DFT results

Cu3ZrTe4 (space group P-43m) | r²SCAN+rVV10 (remark: metallic, and in good metals electrons carry most of the heat) | ratio of bulk modulus to shear modulus 2.16 | P-wave velocity VP 3.06 km s⁻¹ | shear wave velocity 1.64 km s⁻¹ | mean acoustic wave velocity 1.83 km s⁻¹ | characteristic Debye temperature Θ 183 K | minimal lattice thermal conductivity (k_min) 0.40 W/mK
AgPS3 (space group C2/m), Si on P's site | r²SCAN+rVV10, against HSE06's band edges | acceptor transition level of the dopant relative to the valence-band maximum 0.19 eV | depth of the defect's deepest level from the nearer band edge 0.19 eV
V5Pd (space group Cmmm) | DFT-HSE06 | DOS within ~0.2 eV of EF 0.598 states/eV per atom
bismuth selenobromide (space group Pnma) | r²SCAN+rVV10 and r²SCAN | average ħω_LO 16 meV
zinc-blende GaSb (space group F-43m) | r²SCAN+rVV10 and r²SCAN (remark: signs depend on the cell's orientation) | e14 coefficient -0.22 C/m2 [experiment: piezoelectric coefficient e14 = -0.13 C/m²]
HfZrAs2S2 (space group Imm2) | DFT-r2SCAN | interband ε2 at 3 eV 13 | interband ε2 at 5 eV 11
Sc3PdSi3 (space group C2/m) | DFT-r2SCAN | principal EFG component Vzz at the Pd site 4.78 ×10²¹ V/m² | electric field gradient asymmetry η at the palladium nucleus 0.46 | Pd NQCC (absolute value) 76.3 MHz | maximum palladium nuclear quadrupole resonance (NQR) frequency 22.0 MHz
C4H9N4Sb (space group P-1) | r²SCAN+rVV10 | principal EFG component Vzz at the Sb site -44.7 ×10²¹ V/m² | electric field gradient asymmetry η at the antimony nucleus 0.28 | Sb NQCC (absolute value) 587 MHz | maximum antimony nuclear quadrupole resonance (NQR) frequency 173 MHz
Er2Al3Si2 (space group C2/m) | DFT-r2SCAN | 5d-projected local density of states at the Fermi level per eV per erbium atom 0.42 | 3p-projected local density of states at the Fermi level per eV per aluminum atom 0.16 | 3p-projected local density of states at the Fermi level per eV per silicon atom 0.14
Ga2Si2O7 (space group P21/c), electron carriers | HSE06 + SOC | S (900 K, doping 1e+18 cm⁻³) -520 uV/K | S (900 K, doping 1e+19 cm⁻³) -324 uV/K | S (900 K, doping 1e+20 cm⁻³) -145 uV/K
Cs8Au4HCl3 (space group R-3m) | r²SCAN+rVV10 | calculated energy gap 2.5 eV
chalcopyrite AgAlSe2 (space group I-42d) | a thermal average over PBEsol's bands (fitted to HSE06's) | m*_cond (electrons, HSE06 bands) 0.177 m_e
In2O3 (space group C2/m) | DFT-r2SCAN (remark: elastically unstable) | second-order elastic constant C11 210 GPa | second-order elastic constant C12 83.1 GPa | second-order elastic constant C13 136 GPa | second-order elastic constant C22 255 GPa | second-order elastic constant C23 114 GPa | second-order elastic constant C33 211 GPa
BiBr2F (space group Immm) | r²SCAN+rVV10 | hole effective mass along the b axis 1.1 m_e | mh* along a 2.3 m_e | hole effective mass along the c axis 6.2 m_e
Pd2CuGa (space group P4/mmm) | DFT-r2SCAN | unscreened plasma energy of the conduction electrons 4.59 eV | smallest eigenvalue of the unscreened plasma frequency tensor 3.95 eV | −Re(ε)/Im(ε) at a wavelength of 633 nm 0.37 | solar absorptance at zero transmittance 35 % | T_lum (film thickness 10 nm) 25 % | hyperbolic window width 0.00 eV
Mo0.51W0.49 glass | DFT-r2SCAN (remark: a learned potential made the glass; some cells are partly ordered; this method failed its lab check) | κ_tot at 100 K 2.63 W/mK | κ_tot at 150 K 3.77 W/mK | κ_tot at 200 K 4.86 W/mK | κ_tot at 250 K 5.94 W/mK | κ_tot at 400 K 9.20 W/mK | κ_tot at 500 K 11.4 W/mK